{"compound": "ordered Mg0.5Zn0.5Se", "space_group": "Cm, #8", "method": "r²SCAN", "average distance from Zn to its 4 nearest neighbors [Å]": 2.468}